crystal; space group; system; method; remark; result
Cr1 N6 P2 Si1; Cm; -; r²SCAN; the magnetic order is undecided; "largest atomic moment 1.92 μB; magnetisation 0.26 T; size of the spin polarisation at Fermi level 100 %; lead of parallel spins over the best other order 3 meV per magnetic atom"
Ar1 Cl3 Zr1; P63/mmc; no spin; r2SCAN+rVV10; -; energy of formation -1.70 eV/atom
(H3O)MgF3; R3; -; PBEsol; -; energy of formation -2.13 eV/atom
ordered In0.5Al1.5O3; R3; +1.2% biaxial strain in the (0001) plane; PBEsol; -; theoretical smallest direct gap 3.570 eV
Zr2NbCN2; P3m1; -; PET-OMAD-S (machine-learned potential); -; "elastic constant C44 184.9 GPa; Poisson's ratio (Hill average) 0.254; longitudinal speed of sound in a polycrystal 7.651 km/s; transverse speed of sound in a polycrystal 4.394 km/s; elastic Debye temperature 642.2 K"
NaMo6S8; R-3; -; r²SCAN; -; volume 18.6 Å³/atom
Cr2 Ge1 Ni1 O6; R3; -; r2SCAN+U; -; "largest atomic moment 2.50 μB; magnetisation 0.48 T; lead of parallel spins over the best other order -22 meV per magnetic atom"
cubic magnesium hexafluorozirconate; -; -; r2SCAN, of the electrons alone, at long wavelengths; -; "refractive index 1.398; birefringence 0.000"